DFT results

Compound; Space group; Functional; Result
thallium molybdenum fluoride (Tl2MoF6); P-3m1; r2SCAN+U; "Mo-site μ_spin magnitude (incl. SOC) 1.11 μ_B; total ms (with SOC) 1.99 μB per formula unit"
plutonium zirconium boride (PuZrB4); P6/mmm; r²SCAN; Pu-site μ_spin magnitude (incl. SOC) 3.92 μ_B
K3Y2PuO6; C2/m; r²SCAN; Pu-site μ_spin magnitude (incl. SOC) 4.20 μ_B
lanthanum tungsten oxide (La3WO7); P2_1/m; r2SCAN+U; W-site μ_spin magnitude (incl. SOC) 0.40 μ_B
magnesium iron tin oxide (Mg30FeSnO32); P4/mmm; r2SCAN+U; Fe-site μ_spin magnitude (incl. SOC) 3.30 μ_B
Hf-Ti-Fe compound Hf3TiFe8; R3m; r²SCAN; "Hf-site μ_spin magnitude (incl. SOC) 0.54 μ_B; Ti-site μ_spin magnitude (incl. SOC) 1.19 μ_B; Fe-site μ_spin magnitude (incl. SOC) 2.47 μ_B; total ms (with SOC) 14.37 μB per formula unit"
Rh-Pt-Cu compound RhPt6Cu; P4/mmm; r²SCAN; "Rh-site μ_spin magnitude (incl. SOC) 0.84 μ_B; Pt-site μ_spin magnitude (incl. SOC) 0.17 μ_B; total ms (with SOC) 1.78 μB per formula unit"
rubidium protactinium plutonium oxide (Rb2PaPuO6); P4/mmm; r2SCAN+U; Pu-site μ_spin magnitude (incl. SOC) 2.62 μ_B
plutonium platinum germanide (PuPtGe); Imm2; r²SCAN; Pu-site μ_spin magnitude (incl. SOC) 4.61 μ_B
rubidium scandium neptunium telluride (Rb4ScNp3Te8); R-3m; r2SCAN+rVV10; "Np-site μ_spin magnitude (incl. SOC) 3.71 μ_B; total ms (with SOC) 11.65 μB per formula unit"
Ni-Ir-Cu compound Ni6IrCu2; C2/m; r²SCAN; "Ir-site μ_spin magnitude (incl. SOC) 0.33 μ_B; total ms (with SOC) 3.85 μB per formula unit"
manganese vanadium telluride (MnV2Te4); Fd-3m; r2SCAN+rVV10; "Mn-site μ_spin magnitude (incl. SOC) 4.18 μ_B; V-site μ_spin magnitude (incl. SOC) 2.33 μ_B; total ms (with SOC) 9.05 μB per formula unit"